1. hexagonal Ta₂VC in P6₃/mmc, #194: HSE06 cell volume (Z = 2) 112.2 Å³
2. LaCu3O6 in R3m: r2SCAN cell volume (hexagonal axes) 390.6 Å³, number of formula units Z 3
3. hexagonal molybdenum phosphide in P6̄m2, #187: PET-OMat-S (machine-learned potential) cell volume (Z = 1) 28.99 Å³
4. tetragonal ScTi₃As₂ in I4mm, #107: PET-OMAD-S (machine-learned potential) cell volume (Z = 2) 196.5 Å³
5. SrBaSi in P42/mmc: vdW-DF3-opt1 cell volume 228.8 Å³, number of atoms in the cell 6
6. trigonal MgBe₂P₂ in P3̄m1, #164: PBEsol cell volume (Z = 1) 70.40 Å³
7. monoclinic LaNiIr in C2/m, #12: r2SCAN cell volume 226.1 Å³, number of atoms in the cell 12
8. rhombohedral CoAlO₃ in R3̄, #148: r2SCAN cell volume (hexagonal axes, 30 atoms) 255.6 Å³, volume per atom 8.520 Å³